Computed values

Compound	Space group	Case	Theory	Formation energy before geometry optimization [eV]	Total magnetic moment change ΔM [μ_B]
Cu2O5Y2	Pna21, orthorhombic	neutral vacant Y site (Va(Y)), 4a position, fractional coordinates 0.21, 0.22, 0.33, yttrium-rich environment	r²SCAN	13.53	1